hafnium triselenide (space group P2₁/m, monoclinic) was studied in GW (G0W0@r²SCAN), where its calculated Eg (direct) equals 1.55 eV, its quasiparticle residue at the top of the valence band equals 0.78, its CBM quasiparticle weight Z equals 0.78, its calculated Eg^SOC equals 1.09 eV and its calculated spin-orbit-corrected direct band-gap energy equals 1.51 eV. Measurements on HfSe3 (P21/m) find an optical gap of 1.02 eV (ZrSe3 type, diffuse reflectance spectroscopy).

Within DFT (r2SCAN), monoclinic yttrium oxide (space group C2/m, monoclinic) is found to have a hull distance of 34 meV atom⁻¹, a cohesive energy per atom of 7.19 eV per atom and a ρ of 5.45 g cm⁻³. Experiment gives it a density of 5.41 g/cm³ (monoclinic, theoretical (X-ray) density). Experiment gives Y2O3 (Ia-3) a cohesive energy of 7.257 eV per atom (heats of formation).

Within r²SCAN+rVV10 shifted to the HSE06 gap, C₈H₄N₈Tl₂ (space group C2/c, monoclinic) is found to have a photon energy at which the direct absorption coefficient reaches 1 μm⁻¹ of 3.92 eV, a calculated absorption onset relative to the band gap of 0.08 eV, a photon energy at which the direct absorption coefficient reaches 10 μm⁻¹ of 3.92 eV, a coefficient of direct absorption for 589 nm light of 0.00 per μm and a maximum theoretical PV efficiency for a 0.5-micrometer-thick absorber (direct absorption only) of 0.1 %.

Within DFT (r2SCAN), MgRu2Ga2 (space group P4/mbm) is found to have an enthalpy of formation of -0.32 eV per atom.

YWN₃ (space group P2₁/m, monoclinic) was studied in DFT (r2SCAN), where its enthalpy of formation equals -1.19 eV per atom.

Within HSE06 + spin-orbit coupling, holes in Na2Ba2B10O17(OH)2 (space group C2) (remark: The holes are so heavy that they may hop rather than move in bands, which the calculation assumes) is found to have a peak thermoelectric power factor per relaxation time at 300 K of 3.1 ×10¹⁰ W/(m K² s), a peak thermoelectric power factor per relaxation time at 600 K of 2.2 ×10¹⁰ W/(m K² s) and a peak thermoelectric power factor per relaxation time at 900 K of 1.9 ×10¹⁰ W/(m K² s).

ordered Ga₀.₅Al₀.₅Sb (space group P4̄m2, tetragonal) (temperature: 300) was studied in DFT (r2SCAN), where its lattice contribution to the c-axis thermal conductivity at 300 K from Boltzmann transport theory at the r2SCAN level equals 40.61 W/(m·K) and its r2SCAN isotope effect P = (κ_pure − κ_nat)/κ_nat on the lattice thermal conductivity at 300 K equals 2.1 %.

Ga₃PSb₂ (space group P3m1, trigonal) (+4.5% shear deformation between [0001] and [112̄0]) was studied in OFR2, where its mean density of states in a window of roughly ±0.2 eV centred on EF equals 0.041 states/eV per atom.

Within Boltzmann equation in the hybrid HSE06, with Te's mass set to 79, CuCrTe₂ (space group R3m, rhombohedral) (temperature: 300, mass of: Te, mass: 79.0) (remark: without scattering by electrons or spins, k-mesh untested; metallic, and in good metals electrons carry most of the heat; the lattice part leaves out scattering by electrons, so may be too high) is found to have an orientationally averaged κph at T = 300 K from the BTE with HSE06 force constants and an artificial mass for one element of 3.48 W/(m·K), a lattice thermal conductivity along the most conductive direction at 300 K from the Boltzmann transport equation (HSE06, atomic mass of one element changed) of 3.82 W/(m·K), a lowest directional κL at 300 K from the HSE06 phonon Boltzmann transport equation with one element's mass modified of 2.80 W/(m·K), a κph along the most conductive direction divided by κph along the least conductive at 300 K (Peierls–Boltzmann equation, HSE06, one element's mass artificially changed) of 1.37, an average isotopically pure lattice thermal conductivity at 300 K (BTE, HSE06, atomic mass of one element changed) of 3.50 W/(m·K) and a κ_lat(300 K) along the a axis from the BTE with HSE06 force constants and mass substitution on one element of 3.82 W/(m·K).

Within r²SCAN with HSE06's shift, Ge₈Sb₂₂S₇₀ glass (at.%) (remark: a learned potential made the glass) is found to have an index of refraction (n) for 1550 nm light of 2.447.

Within r²SCANh, cobalt(II) fluoride (space group P4₂/mnm, tetragonal) is found to have a calculated Eg (direct) of 3.75 eV.

Within HSE06+BSE, LuInNb2O8 (space group Cm) (remark: doubtful) is found to have a binding energy E_bind of the lowest momentum-direct exciton of 1.277 eV, a first bright exciton energy EX of 4.372 eV and an index of refraction at 589 nm (excitons included) of 2.090.